DFT results

DFT (PBEsol) predicts that the Y-Zn-Al compound Y₂ZnAl (space group Amm2) has an energy relative to the Fm-3m structure of 41.72 meV/atom, a Poisson's ratio (Hill average) of 0.256, a longitudinal speed of sound in a polycrystal of 4.793 km/s, a transverse speed of sound in a polycrystal of 2.743 km/s and an elastic Debye temperature of 318.2 K.